With PBE, we obtain for GaAlNP (P3m1) a volume of the unit cell of 188.9 Å³ and a number of formula units Z of 3.
With PBEsol, we obtain for TaVC2 (P4/mmm) a volume of the unit cell of 40.00 Å³ and a number of atoms in the cell of 4.
Calculations on NaCaLuH6 (P-6) with PBEsol yield a volume of the conventional unit cell of 94.57 Å³ and a number of atoms in the cell of 9.
Calculations on HfZr₃Ir₄As₄ (P-43m) with BEEF-vdW yield a conventional cell volume of 234.2 Å³ and a number of formula units Z of 1.
With HSE06, we obtain for MoPd₂Au₂ (P-3m1) a unit cell volume (Z = 1) of 80.05 Å³ and a volume per atom of 16.01 Å³.
With r²SCAN, we obtain for Os₁₁IrSi₁₂ (P4/mmm) a cell volume V (24 atoms) of 304.6 Å³.
Calculations on Zr2BeAs (P21/m) with r²SCAN yield a cell volume of 136.2 Å³ and a number of atoms in the cell of 8.
With PET-OMat-S+D3(BJ) (machine-learned potential), we obtain for SrGaP (P3m1) a volume of the unit cell of 71.37 Å³, a number of formula units Z of 1 and a volume per atom of 23.79 Å³.
Calculations on Re3N (P-6m2) with r²SCAN yield a cell volume (4 atoms) of 48.84 Å³.
Calculations on Sr6Rh2Ag (P-31m) with r²SCAN yield a unit cell volume (Z = 1) of 350.3 Å³.
With r²SCAN+rVV10, we obtain for ZrAs₂Se (P4mm) a cell volume (4 atoms) of 90.80 Å³.
With r²SCAN+rVV10, we obtain for Tl9SmTe6 (I4/m) a cell volume V of 1048 Å³ and a number of atoms in the cell of 32.
Calculations on B2 LuAu (Pm-3m) with r²SCAN yield a unit-cell volume of 43.00 Å³ and a number of atoms in the cell of 2.
Calculations on Ba₂Ni₂TeIO₁₂ (P312) with r²SCAN+U yield a cell volume V of 260.8 Å³ and a number of atoms in the cell of 18.
With r²SCAN, we obtain for α-Hf₂O(PO₄)₂ (C2/m) a unit-cell volume (52 atoms) of 678.6 Å³ and a volume per atom of 13.05 Å³.
With r²SCAN, we obtain for Ba2Mg17 (R-3m) a volume of the unit cell (hexagonal axes) of 1509 Å³ and a number of formula units Z of 3.
Calculations on SiGe5 (P63mc) with PBEsol yield a unit cell volume of 267.0 Å³ and a number of atoms in the cell of 12.
With HSE06, we obtain for CdHgSe₂ (P4/mmm) a volume of the unit cell (4 atoms) of 93.16 Å³ and a volume per atom of 23.29 Å³.
With PBE, we obtain for SnGeO₄ (P-42₁m) a cell volume V of 133.8 Å³ and a number of formula units Z of 2.
With PBEsol, we obtain for Cs₂CdSnCl₆ (Fm-3m) a cell volume of 1232 Å³ and a number of atoms in the cell of 40.
With r²SCAN, we obtain for LaIrAl₅ (P4/mmm) a volume of the conventional unit cell of 135.5 Å³, a number of formula units Z of 1 and a volume per atom of 19.36 Å³.
Calculations on Tl₃AlGa₂Se₄Te₂ (Cm) with PET-OMAD-S+D3(BJ) (machine-learned potential) yield a conventional cell volume (Z = 2) of 662.3 Å³ and a volume per atom of 27.59 Å³.
Calculations on GdTaP₂Cl₂ (R-3m) with PET-OMat-S (machine-learned potential) yield a volume of the unit cell (hexagonal axes, 18 atoms) of 399.0 Å³ and a volume per atom of 22.16 Å³.
Calculations on WRe₃P₆Sb₂ (Cm) with r²SCAN yield a cell volume V (Z = 2) of 395.8 Å³ and a volume per atom of 16.49 Å³.